We ran r2SCAN on rhombohedral Y3MgNi8 (R3m) and found that its volume of the unit cell (hexagonal axes) is 522.4 Å³ and its number of formula units Z is 3.
We ran r2SCAN+rVV10 on La4As3 (R-3m) and found that its unit-cell volume (hexagonal axes, 21 atoms) is 678.5 Å³.